First-principles data

| formula | symmetry | theory | energy above hull [meV/atom] | cohesive energy [eV/atom] | states at Fermi level [per eV per atom] | unenhanced Sommerfeld coefficient [mJ/(mol K²)] | density [g/cm³] |
|---|---|---|---|---|---|---|---|
| C24H12Cl4FeO10S8 | C2/m, no. 12 | r2SCAN+rVV10 | 302 | 4.95 | 0.12 | 15.9 | 1.92 |